When CsTlO2 (R-3m) is calculated with vdW-DF-cx, the volume of the unit cell (hexagonal axes) is 217.1 Å³ and the number of atoms in the cell is 12.
We ran PBE+D3(BJ) on VSnS4 (P-3m1) and found that its volume of the unit cell is 117.9 Å³ and its number of formula units Z is 1.
We ran DFT-PBEsol on YLuSi2O7 (C2) and found that its volume of the unit cell (22 atoms) is 279.7 Å³.
We ran DFT-r2SCAN on La6In2Ga (P-62m) and found that its volume of the unit cell (Z = 1) is 300.2 Å³.
We ran r²SCAN+rVV10 on MoAt3 (P63/mcm) and found that its volume of the unit cell (Z = 2) is 309.4 Å³.
When Pt2Tl3 (R-3c) is calculated with DFT-r2SCAN, the volume of the unit cell (hexagonal axes, Z = 6) is 746.1 Å³.
We ran LAK on Pb2NbTiO6 (P4mm) and found that its volume of the unit cell is 134.3 Å³, its number of atoms in the cell is 10 and its volume per atom is 13.43 Å³.
We ran DFT-r2SCAN on HfW2Si6 (C2/m) and found that its volume of the unit cell is 257.5 Å³ and its number of formula units Z is 2.
When YSc2N3 (P4/nmm) is calculated with DFT-r2SCAN, the volume of the unit cell (Z = 2) is 151.5 Å³.
We ran DFT-r2SCAN on Y4Mg3S9 (I41/amd) and found that its volume of the unit cell is 3052 Å³, its number of atoms in the cell is 128 and its volume per atom is 23.84 Å³.
When ordered Mg3Sb0.5PAs0.5 (C2/m) is calculated with DFT-PBEsol, the volume of the unit cell is 467.6 Å³ and the number of atoms in the cell is 20.
When Mn2O3(OH) (Cc) is calculated with r²SCAN+U, the volume of the unit cell (Z = 4) is 244.2 Å³.
When LiNbN2 (R-3m) is calculated with DFT-r2SCAN, the volume of the unit cell (hexagonal axes) is 124.9 Å³ and the number of atoms in the cell is 12.
We ran DFT-r2SCAN on ZrNb2C3 (I4/mmm) and found that its volume of the unit cell (12 atoms) is 141.7 Å³.
We ran DFT-r2SCAN on YAlBr6 (P-1) and found that its volume of the unit cell (16 atoms) is 579.4 Å³.
When Bi2O2Te (I4/mmm) is calculated with MACE-MPA-0 (machine-learned potential), the volume of the unit cell (10 atoms) is 205.7 Å³.